Computed values

r²SCANh+SOC predicts that Cu2Sc2STe3 (C2) has a volume of the unit cell of 375.0 Å³, a number of formula units Z of 2 and a volume per atom of 23.43 Å³.
r2SCAN gives Be2Zn2Te3S (Cm) a unit cell volume of 370.1 Å³ and a number of formula units Z of 2.
r2SCAN gives HfZr3Ir2Ga6 (R3m) a conventional cell volume (hexagonal axes) of 599.1 Å³, a number of formula units Z of 3 and a volume per atom of 16.64 Å³.
r2SCAN predicts that Ta2Pt (P4/nmm) has a cell volume (6 atoms) of 102.9 Å³ and a volume per atom of 17.15 Å³.